Sr2Au2Bi intermetallic (Immm, #71) | DFT (PBEsol) (remark: doubtful) | energy relative to the Cmmm structure 49.08 meV/atom